Within DFT-PBEsol, ordered Sn$_{0.125}$Si$_{0.875}$ in #8 (under biaxial strain of -1.6% in the (001) plane) (remark: without LO-TO splitting) is found to have a top zone-centre optical mode of 511 1/cm.

Within PET-OMat-S (machine-learned potential), ZnCu2Al2Se6 in P1 (remark: without LO-TO splitting) is found to have a top zone-centre optical mode of 347 1/cm.

Within DFT-HSE06, Ni$_5$SiAs in #123 (uniaxial ε_[001] = +1%, ε$_⊥$ = 0) (remark: without LO-TO splitting) is found to have a top zone-centre optical mode of 319 1/cm.

Within DFT-PBEsol, MnAlSn in Pnma (+1.6% biaxial strain in the (001) plane) (remark: without LO-TO splitting) is found to have a top zone-centre optical mode of 378 1/cm.

Within DFT-PBEsol, BaSrLaTaO$_6$ in #8 (remark: without LO-TO splitting) is found to have a top zone-centre optical mode of 767 1/cm.

Within PET-MAD-S 1.6 (machine-learned potential), Ge$_4$RuP$_4$ in #1 (under biaxial strain of +3% in the (001) plane) (remark: without LO-TO splitting) is found to have a top zone-centre optical mode of 370 1/cm.

Within DFT-r2SCAN, Nb$_4$NiSi in #124 (remark: without LO-TO splitting) is found to have a top zone-centre optical mode of 442 1/cm.

Ga$_8$BiAs$_7$ in #216 was studied in DFT-r2SCAN (remark: without LO-TO splitting), where its top zone-centre optical mode equals 256 1/cm.

ordered Pt$_4$Sn$_{0.5}$Ge$_{0.5}$ in #12 was studied in DFT-r2SCAN (remark: without LO-TO splitting), where its top zone-centre optical mode equals 240 1/cm.

Within MACE-MPA-0 (machine-learned potential), CaZrPb$_2$O$_6$ in #99 (remark: doubtful: it relaxed to a cell whose proportions differ from the given one's by over 8%; without LO-TO splitting) is found to have a top zone-centre optical mode of 718 1/cm.

Within DFT-PBEsol, LaIrIn$_3$ in #107 (remark: without LO-TO splitting) is found to have a top zone-centre optical mode of 192 1/cm.

Within SevenNet-0 (machine-learned potential), CoCu$_3$Al$_2$ in #65 (remark: without LO-TO splitting) is found to have a top zone-centre optical mode of 303 1/cm.